Simulation summary

NaGaTe2 (space group #140); DFT (r2SCAN); conventional cell volume (16 atoms) 464.4 Å³
Rh8Sn (space group I4/mmm); PET-OMat-S (machine-learned potential); unit cell volume (Z = 2) 264.7 Å³
TiWB2 (space group #63); DFT (r2SCAN); volume of the unit cell (16 atoms) 163.5 Å³
ZrPd2Zn (space group I4/mmm); DFT (r2SCAN); unit cell volume (Z = 2) 128.3 Å³; volume per atom 16.04 Å³
Ca2Nd2FeNb3O14 (space group #13); r2SCAN+U; volume of the conventional unit cell 567.6 Å³; number of atoms in the cell 44; volume per atom 12.90 Å³
ScLaCrGa6 (space group #216); DFT (PBE); cell volume V (Z = 4) 691.1 Å³; volume per atom 19.20 Å³
Hf2MoN (space group Immm); r2SCAN+SOC; cell volume V 128.5 Å³; number of formula units Z 2
γ-Ni; SevenNet-0 (machine-learned potential); cell volume (4 atoms) 43.05 Å³
TiNb3O6 (space group #148); r2SCAN+U; conventional cell volume (hexagonal axes, Z = 6) 786.0 Å³
HfZrW4Mo2C6 (space group Pm); DFT (PBEsol); cell volume V (14 atoms) 162.3 Å³
CoRh2Ir2 (space group #71); DFT (r2SCAN); volume of the conventional unit cell 134.1 Å³; number of formula units Z 2
W (space group #229); DFT (PBE); unit cell volume 31.90 Å³; number of atoms in the cell 2
Cl (space group R-3m); HSE06+D3; volume of the conventional unit cell (hexagonal axes, 6 atoms) 203.9 Å³
In4SeS3 (space group Pm); DFT (LDA); volume of the unit cell 182.9 Å³; number of atoms in the cell 8
RbBaMnO3 (space group #64); PBE+U; unit-cell volume 922.1 Å³; number of formula units Z 8
SrYNO (space group #123); SevenNet-0 (machine-learned potential); conventional cell volume 63.67 Å³; number of formula units Z 1
Mg2C3 (space group #12); CAM-B3LYP; volume of the conventional unit cell 108.0 Å³; number of formula units Z 2
EuIr2Sb2 (space group #139); DFT (PBEsol); unit cell volume (Z = 2) 218.6 Å³; volume per atom 21.86 Å³
alpha-BeCl2; DFT (LDA); cell volume 238.1 Å³; number of atoms in the cell 12
ZnSnSb2 (space group I-42d); DFT (PBEsol); unit cell volume (Z = 4) 496.5 Å³
CeIrPt (space group #74); DFT (r2SCAN); volume of the unit cell (12 atoms) 222.3 Å³
Ba3HfTi2O9 (space group #164); DFT (r2SCAN); volume of the conventional unit cell 199.5 Å³; number of formula units Z 1
inverse spinel Cd2SnO4 (space group #74); MACE-MPA-0 (machine-learned potential); cell volume 407.5 Å³; number of formula units Z 4
MnPtGe (space group P-6m2); DFT (PBEsol); unit-cell volume (Z = 1) 43.96 Å³
L11 NiCu (space group #166); DFT (PBE); cell volume V (hexagonal axes) 68.19 Å³; number of atoms in the cell 6
fcc In; DFT (PBE); cell volume (4 atoms) 111.8 Å³
Sr2LaCu3O6 (space group #123); DFT (r2SCAN); volume of the unit cell 172.1 Å³; number of atoms in the cell 12
BaPtZn2Ge (space group #107); HSEsol; unit-cell volume (Z = 2) 206.8 Å³
Pd8PtAs2 (space group #12); DFT (r2SCAN); unit cell volume 336.4 Å³; number of formula units Z 2
CoAl2 (space group P21/c); DFT (r2SCAN); unit cell volume 151.7 Å³; number of atoms in the cell 12
NiCrBO4 (space group #62); DFT (r2SCAN); cell volume V (Z = 4) 250.3 Å³
Zr2Te3F2 (space group P-1); r2SCAN+rVV10; unit-cell volume 1429 Å³; number of formula units Z 8